Formula, Symmetry, Functional, Result
Ba5SnGe2, "I4/mcm, no. 140", r²SCAN, real part of the dielectric function at 633 nm 6.4; imaginary permittivity ε″ at 633 nm 14
HfNi2Sn2, "P4/nmm, no. 129", r²SCAN, Hf 5d partial density of states at the Fermi level per eV per Hf atom 0.53; Ni 3d partial density of states at the Fermi level per eV per Ni atom 0.32; Sn 5s partial density of states at the Fermi level per eV per Sn atom 0.016; Sn 5p partial density of states at the Fermi level per eV per Sn atom 0.21